Calculated properties

compound  space group  case  functional  remark  result
cubic Mg2Sn(110)/cubic KBr(100)  -  -  r2SCAN+rVV10 with HSE06 band edges  -  valence-band edge of the film above that of the substrate 4.84 eV; conduction-band edge of the film above that of the substrate -0.635 eV
Ag3WO3F3  R3  -  r²SCAN  -  stiffness coefficient c11 104 GPa; stiffness coefficient c12 81.2 GPa; stiffness coefficient c13 44.5 GPa; stiffness coefficient c33 52.3 GPa; stiffness coefficient c44 6.7 GPa; stiffness coefficient c14 -1.9 GPa
HfGeO4  I41/a  N on O's site  HSE06  further charges may be stable  free-to-bound emission linewidth at 300 K (electron capture in charge state 0) 0.75 eV
strontium scandium copper telluride SrScCuTe3  Cmcm  (110) surface, 4.0 Å film  r2SCAN+rVV10  -  calculated band gap 0.97 eV
Cu2GeS3 (copper germanium sulfide)  Imm2  -  r²SCAN  -  atomic volume 18.3 Å³ per atom
MoS2 monolayer/IrTe2 interface  -  -  r2SCAN+rVV10  -  contact work function 5.097 eV
MgK2SiSe4  I-42m  -  r²SCAN  -  reciprocal of the direction-averaged inverse hole effective mass 1.277 m0
Li3BP2O8  P-1  -  r²SCAN  -  mean on-site force constant Φii of Li 65 N/m; mean on-site force constant Φii of B 493 N/m; mean on-site force constant Φii of P 1058 N/m; mean on-site force constant Φii of O 392 N/m
titanium tin oxide TiSn2O6  P4_2/mnm  -  r²SCAN  -  pressure coefficient of the band gap dE_g/dP 14.6 meV/GPa; calculated band-gap deformation potential dE_g/d ln V -3.12 eV; calculated rate of change of the minimum vertical gap with the natural logarithm of volume -3.12 eV; bulk modulus B 214 GPa
gold antimonide AuSb  Fm-3m  -  BEEF-vdW  -  density of states within about 0.2 eV of the Fermi energy 0.518 states/eV per atom; Fermi-surface average of vF 12.02 10⁵ m/s
Zn(IO3)2·H2O  P2_1/c  (011) surface  r²SCAN  -  VBM depth below vacuum 6.86 eV
Mg4HgSeTe4  I-4  -  r²SCAN  -  calculated band gap 2.19 eV
Li-Mg-Ru-Zn compound Li3MgRu4Zn4  Cm  -  PET-OMat-S (machine-learned potential)  -  atomic volume 13.8 Å³ per atom
Sc-Mg-Al compound Sc5MgAl6  Immm  -  r²SCAN  -  real permittivity ε′ at 633 nm -0.59; absorptive part ε2 of the complex permittivity for 633 nm light 28
Au2GeS3  Cmc2_1  -  r2SCAN+rVV10  -  electron band mass 0.44 m0
Re2MoS3Se2Te  Cm  -  evGW0@r2SCAN  -  calculated band gap 0.43 eV
strontium hafnium tin oxide Sr4Hf3SnO12  P-1  -  r²SCAN  -  band center of the strongest IR absorption 210 cm⁻¹; infrared intensity IIR of the strongest IR-active phonon 1978 km/mol; total integrated IR intensity 19953 km/mol; ωLO,max 717 cm⁻¹
sodium lanthanum mercury fluoride Na2LaHgF8  P-1  -  HSE06  -  calculated band gap 2.11 eV
C9H6Br2Cl2N4O2  P-1  -  r2SCAN+rVV10  -  calculated band gap 0.95 eV
lithium uranium molybdenum oxide Li2UMoO6  P1  -  HSE06  -  calculated smallest direct gap 1.63 eV
cesium palladium antimonide Cs6PdSb2  R-3m  -  r2SCAN+rVV10  -  interband ε2 at 0.5 eV 0.17; interband ε2 at 0.75 eV 4.4; interband ε2 at 1 eV 5.6; interband ε2 at 1.25 eV 2.8; interband ε2 at 1.5 eV 7.2; interband ε2 at 2 eV 3.7
Ta2Nb2CN  P3m1  -  PBEsol  -  atomic volume 13.5 Å³ per atom
tantalum aluminum germanide Ta4AlGe  I422  -  PET-MAD-S 1.6 (machine-learned potential)  -  atomic volume 16.8 Å³ per atom
dysprosium cadmium sulfide Dy2CdS4  Fd-3m  at 600 K  r2SCAN+rVV10  -  cutoff frequency for 50% of the phonon heat transport 27 cm⁻¹; cutoff frequency for 90% of the phonon heat transport 97 cm⁻¹